DFT results

compound & space group & theory & D(EF) [per eV per atom] \\
\hline
Cu6AlO8Cl & R-3m & r²SCAN & 0.098 \\
PdCoMn2 & P4/mmm & r²SCAN & 0.30 \\
IrNi3 & I4/mmm & r²SCAN & 1.12 \\
MgMnPd6 & P4/mmm & r²SCAN & 0.85 \\